First-principles data

[r²SCAN] Ag₅Al (C2/m, #12): elastic constant (C44) = 21.7 GPa, elastic constant (C55) = 24.9 GPa, elastic constant (C66) = 35.4 GPa, elastic constant (C15) = 16.8 GPa, elastic constant (C25) = -18.1 GPa, elastic constant (C35) = 2.0 GPa
[r²SCAN+rVV10] C₂₂H₂₈F₂O₉ (C2, #5): elastic constant (C11) = 22.0 GPa, elastic constant (C12) = 10.2 GPa, elastic constant (C13) = 14.0 GPa, elastic constant (C22) = 16.0 GPa, elastic constant (C23) = 12.1 GPa, elastic constant (C33) = 28.5 GPa
[r²SCAN] Zr2CoNi6 (C2/m): elastic constant (C11) = 311 GPa, elastic constant (C12) = 151 GPa, elastic constant (C13) = 103 GPa, elastic constant (C22) = 322 GPa, elastic constant (C23) = 120 GPa, elastic constant (C33) = 320 GPa
[r²SCAN] Ta₄CoC₂ (Cmcm, #63): elastic constant (C11) = 435 GPa, elastic constant (C12) = 225 GPa, elastic constant (C13) = 157 GPa, elastic constant (C22) = 395 GPa, elastic constant (C23) = 175 GPa, elastic constant (C33) = 472 GPa